Formula; Space group; Case; Functional; Result
tetragonal TiTaMo2; P4/mmm; point defect Sc(Ta), 1 in every 8 substituted; MS-PBEl; average DOS within approximately ±0.4 eV of the Fermi level 1.259 states/eV per atom
tetragonal Rh3Pt5; P4/mmm; -; r²SCAN; "imaginary part of the dielectric constant due to interband transitions at 0.5 eV 249; imaginary part of the dielectric constant due to interband transitions at 0.75 eV 115; imaginary part of the dielectric constant due to interband transitions at 1 eV 61; imaginary part of the dielectric constant due to interband transitions at 1.25 eV 44; imaginary part of the dielectric constant due to interband transitions at 1.5 eV 33; imaginary part of the dielectric constant due to interband transitions at 2 eV 25"
monoclinic PdSiS3; C2/m; (20-1) surface, S-terminated, with Pd beneath, from the bulk band edges; HSE; VBM depth below vacuum 6.71 eV
monoclinic Sc6ZnP2Se3; C2/m; -; r²SCAN; mean ε2 over 800–2500 nm (interband only, no Drude term) 24